Calculated properties

Task: estimate the HSE06 hybrid DFT result for S on Al's site in amorphous Al2O3 (mean over sites) (remark: this method failed its lab check; a learned potential made the glass).
Answer: effective correlation energy U (charge +2) -2.05 eV and effective correlation energy U (charge +1) 3.05 eV

Q: What does HSE06 hybrid DFT give for the point defect C_{Al} in a-LaAlO3 (⟨…⟩ over sites) (remark: this method failed its lab check; a learned potential made the glass)?
A: The effective correlation energy U (charge 0) is -1.30 eV.

Q: What does HSE06 hybrid DFT give for the point defect Ag_{In} in a-InGaZnO4 (⟨…⟩ over sites) (remark: this method failed its lab check; a learned potential made the glass)?
A: The effective correlation energy U (charge -1) is 0.50 eV.

Q: What does HSE06 hybrid DFT give for the point defect Zn_{i} in a-SiO2 (⟨…⟩ over sites) (remark: this method failed its lab check; a learned potential made the glass; HSE06 spreads holes too much in silica)?
A: The effective correlation energy U (charge +1) is 0.56 eV.

Q: What does HSE06 hybrid DFT give for the point defect Ag_{i} in a-HfO2 (⟨…⟩ over sites) (remark: this method failed its lab check; a learned potential made the glass)?
A: The effective correlation energy U (charge +1) is 3.68 eV and the effective correlation energy U (charge 0) is -0.45 eV.

Q: What does HSE06 hybrid DFT give for the point defect Au_{i} in a-ZrO2 (⟨…⟩ over sites) (remark: this method failed its lab check; a learned potential made the glass)?
A: The effective correlation energy U (charge +2) is -0.56 eV, the effective correlation energy U (charge +1) is 2.70 eV and the effective correlation energy U (charge 0) is -0.87 eV.

Task: estimate the HSE06 hybrid DFT result for the point defect H_{O} in a-Sc2O3 (⟨…⟩ over sites) (remark: this method failed its lab check; a learned potential made the glass).
Answer: effective correlation energy U (charge 0) 0.02 eV

Q: What does HSE06 hybrid DFT give for Cu on Si's site in amorphous Si3N4 (mean over sites) (remark: this method failed its lab check in oxides; a learned potential made the glass; only 2 of 6 sites gave a value)?
A: The effective correlation energy U (charge -2) is 1.86 eV.